According to DFT (r2SCAN), AgTa2F11 (space group Ibam) has a mean Bader charge (Ag) of 0.90 e, a mean Bader charge (Ta) of 3.29 e and a mean Bader charge (F) of -0.68 e.
At the DFT (r2SCAN) level, BaSr<sub>2</sub>Cu<sub>2</sub> (space group P4/mbm) shows an elastic constant (C11) of 35.9 GPa, an elastic constant (C12) of 14.8 GPa, an elastic constant (C13) of 13.9 GPa, an elastic constant (C33) of 35.6 GPa, an elastic constant (C44) of 13.8 GPa and an elastic constant (C66) of 11.7 GPa.
According to r2SCAN+U+rVV10, NH<sub>4</sub>Fe<sub>3</sub>(SO<sub>4</sub>)<sub>2</sub>(OH)<sub>6</sub> (space group C2) has a volume of 8.9 Å³ per atom.
According to DFT (r2SCAN), TiBe3 (space group R-3m) has a colour CIELAB (L*) of 77, a colour CIELAB (a*) of 1, a colour CIELAB (b*) of 1 and a colour CIELAB (C*) of 2.
According to DFT (PBEsol), AgBa2N (space group R3m) has a mean electron effective mass of 0.24 electron masses.
At the Boltzmann equation in PET-MAD, on a structure that the potential relaxed and DFT didn't level, In<sub>2</sub>AlP<sub>3</sub> (space group Cc) (temperature: 300) shows a mean lattice thermal conductivity at 300 K by the Boltzmann equation in a learned potential of 22.02 W/(m K), a lattice thermal conductivity in its best direction at 300 K by the Boltzmann equation in a learned potential of 24.12 W/(m K), a lattice thermal conductivity in its worst direction at 300 K by the Boltzmann equation in a learned potential of 19.05 W/(m K), a ratio of the best direction's lattice thermal conductivity to the worst's at 300 K by the Boltzmann equation in a learned potential of 1.27, a mean lattice thermal conductivity with one isotope of each element at 300 K by the Boltzmann equation in a learned potential of 22.07 W/(m K) and a mean width of the phonons, as a share of their frequency, at 300 K by the Boltzmann equation in a learned potential of 0.63 %.
According to HSE06+SOC, BeSiAsP (space group I2<sub>1</sub>2<sub>1</sub>2<sub>1</sub>) has a undoped Seebeck coefficient with scattering by density of states (900 K) of -503 μV/K.
According to r2SCAN+rVV10, non-crystalline TaTiSiO<sub>x</sub> (Ta:Ti:Si = 58:24:18) (remark: a learned potential made the glass) has a density of 5.964 g/cm³, a Young's modulus of 84.900 GPa, a mean coordination of the cations of 5.220, a mean bond length of 1.895 Å and a formation energy of -3.059 eV/atom.